r²SCAN run on tetragonal Be2 C1 Cu2 La1 (I4/mmm) finished: volume of the conventional unit cell = 166.1 Å³, number of atoms in the cell = 12
r²SCAN run on tetragonal Al1 Ti2 V1 (P4/mmm) finished: cell volume V (4 atoms) = 64.24 Å³
GGA-PBE run on tetragonal Bi2 Cd1 Sr1 (I4/mmm) finished: unit-cell volume = 511.7 Å³, number of atoms in the cell = 16
r2SCAN+SOC run on monoclinic In1 O8 Sc3 Sr2 (Cm) finished: unit cell volume (28 atoms) = 358.1 Å³
r²SCAN run on SrAu5 (P6/mmm) finished: conventional cell volume = 127.9 Å³, number of formula units Z = 1
r2SCAN+U run on monoclinic Cr2 Na1 O4 (P21/m) finished: volume of the unit cell (14 atoms) = 163.1 Å³, volume per atom = 11.65 Å³
r²SCAN run on cubic C7 Sc6 Zr2 (Fm-3m) finished: cell volume V (60 atoms) = 834.0 Å³
PBE+D3(BJ) run on trigonal As2 Ga2 In1 P1 (P3m1) finished: conventional cell volume = 142.7 Å³, number of atoms in the cell = 6
LDA run on trigonal In1 N2 Sc1 (P-3m1) finished: conventional cell volume (12 atoms) = 139.5 Å³
r²SCAN run on rhombohedral B1 Cd1 Hf1 (R-3m) finished: unit cell volume (hexagonal axes, Z = 6) = 282.4 Å³
r2SCAN+rVV10 run on triclinic Al5 Cd2 Li1 Te10 (P1) finished: cell volume V = 1142 Å³, number of atoms in the cell = 36
GGA-PBE run on Ga2AlPAs2 (Pm) finished: unit cell volume = 271.9 Å³, number of formula units Z = 2, volume per atom = 22.66 Å³
r²SCAN run on monoclinic Mg6 S5 Se1 (C2/m) finished: unit cell volume (24 atoms) = 434.2 Å³
r²SCAN run on tetragonal Pb2 Ru2 Th1 (I4/mmm) finished: cell volume (Z = 2) = 229.2 Å³
MACE-MPA-0 (machine-learned potential) run on orthorhombic Al1 As1 Ga2 P4 (Amm2) finished: conventional cell volume = 341.9 Å³, number of atoms in the cell = 16
HSE12s run on trigonal Cr4 Nb2 W3 (P-3m1) finished: unit cell volume (9 atoms) = 128.0 Å³, volume per atom = 14.22 Å³
SevenNet-0 (machine-learned potential) run on BaAl2HfO6 (I-42m) finished: unit cell volume = 219.6 Å³, number of atoms in the cell = 20, volume per atom = 10.98 Å³
LDA run on rhombohedral Ba3 O4 Zn1 (R-3c) finished: unit cell volume (hexagonal axes) = 839.6 Å³, number of formula units Z = 6, volume per atom = 17.49 Å³
r2SCAN+U run on Sr2NiRhO6 (I4/m) finished: unit-cell volume (40 atoms) = 480.0 Å³
SevenNet-0 (machine-learned potential) run on Mg4Se3Te (Cm) finished: volume of the conventional unit cell = 458.6 Å³, number of formula units Z = 2, volume per atom = 28.66 Å³
GGA-PBEsol run on cubic In3 N4 Sc1 (Pm-3m) finished: cell volume V = 97.63 Å³, number of atoms in the cell = 8
SevenNet-l3i5+D3(BJ) (machine-learned potential) run on trigonal Ca1 Mg5 P4 (P-3m1) finished: unit cell volume (10 atoms) = 198.2 Å³
GGA-PBEsol run on orthorhombic Mo1 Nb1 Ta1 W1 (Pmmm) finished: unit cell volume = 65.58 Å³, number of formula units Z = 1
GGA-PBE run on orthorhombic K2 P2 Sn1 (Ibam) finished: cell volume = 646.0 Å³, number of formula units Z = 4
r²SCAN run on tetragonal Gd1 N4 S5 U4 (I4/mmm) finished: volume of the unit cell = 502.6 Å³, number of atoms in the cell = 28
r²SCAN run on SrAl2Te4 (Cccm) finished: unit cell volume = 952.5 Å³, number of formula units Z = 4
GGA-PBEsol run on triclinic Au2 Ba1 C6 Cd1 N6 (P1) finished: conventional cell volume (16 atoms) = 316.6 Å³
PET-OMAD-S (machine-learned potential) run on orthorhombic B2 Ga1 N3 (Imm2) finished: cell volume (Z = 2) = 88.84 Å³
PET-OMat-S (machine-learned potential) run on monoclinic B2 In1 N3 (C2/m) (remark: doubtful: it relaxed to a cell whose proportions differ from the given one's by over 8%) finished: unit cell volume (24 atoms) = 323.2 Å³
r²SCAN run on monoclinic H7 Rh1 Sr4 (C2/m) finished: unit cell volume (Z = 2) = 411.1 Å³
MACE-MPA-0 (machine-learned potential) run on MgCdAl4O8 (F-43m) finished: volume of the unit cell = 576.3 Å³, number of formula units Z = 4
r2SCAN+U run on monoclinic Mn1 Mo2 O7 (C2/m) finished: unit cell volume = 309.8 Å³, number of atoms in the cell = 20